Calculated properties

| Crystal | Space group | Method | Result |
|---|---|---|---|
| Sr6P3N | R-3 | DFT (r2SCAN) | unit-cell volume (hexagonal axes, 60 atoms) 1901 Å³; volume per atom 31.68 Å³ |
| Mg2ScAu | #216 | DFT (PBEsol) | unit-cell volume (Z = 4) 301.1 Å³; volume per atom 18.82 Å³ |
| TaNiSi | F-43m | DFT (PBE) | unit-cell volume (12 atoms) 181.4 Å³; volume per atom 15.12 Å³ |
| Ca3Ag3AsP2 | #143 | DFT (PBEsol) | unit-cell volume (Z = 2) 353.0 Å³; volume per atom 19.61 Å³ |
| Ca3AsN | P63/mmc | r²SCAN+rVV10 | unit-cell volume (10 atoms) 216.9 Å³ |
| Ge2Pb3C3Sn2 | #156 | DFT (PBE) | unit-cell volume 226.0 Å³; number of formula units Z 1 |
| Ba4HfSnTi2O12 | #38 | MACE-MPA-0 (machine-learned potential) | unit-cell volume 563.0 Å³; number of formula units Z 2 |
| Na2CdI4 | #121 | HSEsol | unit-cell volume 648.2 Å³; number of atoms in the cell 14 |
| alpha-sodium aluminum dioxide | - | DFT (r2SCAN) | unit-cell volume (hexagonal axes) 113.3 Å³; number of atoms in the cell 12; volume per atom 9.440 Å³ |
| TiRu3Ga3 | #63 | DFT (r2SCAN) | unit-cell volume 389.8 Å³; number of formula units Z 4 |
| O'3-NaNiO2 | C2/m | DFT (r2SCAN) | unit-cell volume 77.95 Å³; number of formula units Z 2 |
| hcp Ni | P63/mmc | DFT (PBEsol) | unit-cell volume 20.79 Å³; number of atoms in the cell 2 |
| Mg3Fe2Ga7 | #15 | DFT (PBE) | unit-cell volume 819.4 Å³; number of atoms in the cell 48; volume per atom 17.07 Å³ |
| K5AgTe3 | #189 | PET-MAD-S 1.6 (machine-learned potential) | unit-cell volume 394.3 Å³; number of atoms in the cell 9 |
| Sc2GaAlN4 | #82 | SCAN | unit-cell volume 201.5 Å³; number of formula units Z 2 |
| CuAgBr2 | #115 | AM05 | unit-cell volume (4 atoms) 104.5 Å³ |